| Formula | Symmetry | Case | Method | Remark | Result |
|---|---|---|---|---|---|
| hexagonal GaZr4C2Sb | No. 187 | - | r2SCAN meta-GGA | - | DOS(E_F) 0.39 per eV per atom |
| rhombohedral UEu3O6 | No. 148 | - | r2SCAN meta-GGA | - | Eu-site μ_spin magnitude (incl. SOC) 6.40 Bohr magnetons; net spin magnetic moment including spin–orbit interaction 19.94 μB per formula unit |
| Sr8Ir2In | C2/m | - | r2SCAN meta-GGA | - | theoretical energy gap including spin-orbit interaction 0.00 eV |
| cubic AlLiGe | No. 216 | - | PET-OMAD-S (machine-learned potential) | - | B_0 58 GPa |
| Nb7Ge | P21/m | - | r2SCAN meta-GGA | - | theoretical bandgap energy 0.00 eV |
| NaTcO(AsO4) | Pnma | - | r2SCAN meta-GGA | - | ΔE_f -1.62 eV per atom |
| tetragonal MgNaP | No. 129 | - | HSE06 hybrid DFT | - | theoretical min. direct gap 2.57 eV; theoretical energy gap including spin-orbit interaction 2.55 eV |
| CaAlTaO5 | C2/c | Al vacancy | r²SCAN with HSE06 band edges | - | number of singly occupied orbitals in the -2 charge state 1; number of singly occupied orbitals in the -3 charge state 0.00 |
| cubic Ga4Cr | No. 229 | - | r2SCAN meta-GGA | - | mean vibrational frequency 188 cm^-1; first-moment Debye temperature 361 K; largest phonon band gap 59 cm^-1; vibrational energy at 0 K 35.0 meV/atom; heat capacity per unit mass at constant volume and 298 K 0.347 J g⁻¹ K⁻¹ |
| CIF3 | Cmc21 | +0.75% biaxial strain in the (010) plane | PBEsol+D3 | - | mean atomic volume 18.8 A^3/atom |
| monoclinic tetraboron carbide (B4C) | No. 8 | - | DFT-LDA | in the model cell's axes, which needn't be the real crystal's | C11 516 GPa; C12 112 GPa; C13 105 GPa; C33 578 GPa; C44 206 GPa; C66 190 GPa |
| monoclinic MnMgY2O6 | No. 14 | - | r²SCAN+U | - | elastic stiffness constant C44 127 GPa; elastic stiffness constant C55 101 GPa; elastic stiffness constant C66 103 GPa; elastic stiffness constant C15 0.9 GPa; elastic stiffness constant C25 -5.7 GPa; elastic stiffness constant C35 7.8 GPa |